[MACE-MPA-0 (machine-learned potential)] Sn3Si3C8 (R3m): unit cell volume (hexagonal axes) = 515.8 Å³, number of atoms in the cell = 42, volume per atom = 12.28 Å³
[DFT-PBEsol] SmInTe2 (R-3m): unit cell volume (hexagonal axes, 12 atoms) = 389.8 Å³
[DFT-PBEsol] WMoN2 (Pmm2): unit cell volume = 39.92 Å³, number of formula units Z = 1
[SevenNet-l3i5 (machine-learned potential)] LiMnAu2 (Fm-3m): unit cell volume = 257.9 Å³, number of atoms in the cell = 16, volume per atom = 16.12 Å³
[PBE+D3] K2CuIn3Se6 (C2/c): unit cell volume (96 atoms) = 2778 Å³
[DFT-PBE] Gd4ZnAl (I422): unit cell volume (Z = 2) = 335.3 Å³
[hybrid DFT (HSE06)] Pb4CdS5 (Immm): unit cell volume (20 atoms) = 506.2 Å³
[TM] NaGaSe2 (I4/mcm): unit cell volume = 354.7 Å³, number of atoms in the cell = 16
[DFT-PBEsol] MnNiSe3 (R-3): unit cell volume (hexagonal axes, 30 atoms) = 516.6 Å³
[DFT (r2SCAN)] YSc4AlGaN7 (Cm) (remark: doubtful: this method may have relaxed the cell to another structure than the given one): unit cell volume = 323.1 Å³, number of formula units Z = 2, volume per atom = 11.54 Å³
[GFN1-xTB (tight binding)] rocksalt GaN (Fm-3m): unit cell volume = 88.35 Å³, number of formula units Z = 4, volume per atom = 11.04 Å³
[DFT-PBEsol] Mg3ZnSe2Te2 (R3m): unit cell volume (hexagonal axes) = 679.4 Å³, number of formula units Z = 3
[DFT-PBEsol] Sc2CrNi9 (P4/mmm): unit cell volume (Z = 1) = 139.4 Å³
[MACE-MPA-0 (machine-learned potential)] Fe2CoPt2Ni (P4mm): unit cell volume = 79.14 Å³, number of formula units Z = 1
[PET-OMat-S (machine-learned potential)] Ba2InTe4 (P21/m): unit cell volume (14 atoms) = 553.1 Å³
[PET-OMat-S (machine-learned potential)] CsNaAsH (P3m1): unit cell volume (Z = 1) = 121.5 Å³